Computed values

According to r²SCAN, a (010)-oriented Co1 Mn5 surface (space group Cmmm) (2 Mn termination above MnCo) has a Mn surface-atom displacement along the outward normal, referenced to the slab center of 0.01 Å.